r2SCAN+rVV10 and r2SCAN run on BaAgScTe2Se (space group Cmcm) finished: strongest infrared line = 143 cm-1, strongest infrared line's intensity = 608 km/mol, total infrared intensity = 1881 km/mol, highest polar longitudinal frequency = 237 cm-1
HSE06 + SOC run on Hg0.0625Mg0.9375S/ZnS0.1875Se0.8125 on GaAs(001) finished: electron barrier from the first layer into the second = -0.122 eV, hole barrier from the first layer into the second = -1.289 eV, calculated first layer's gap = 3.809 eV, calculated second layer's gap = 2.399 eV